Simulation summary

We ran HSE on Na₃Sr₃AlAs₄ (space group P6₃mc) and found that its theoretical direct band gap is 1.45 eV and its theoretical electronic band gap Eg with SOC included is 1.42 eV. We ran HSE on CaRhTeO₆ (space group P312) and found that its theoretical direct band gap is 1.74 eV.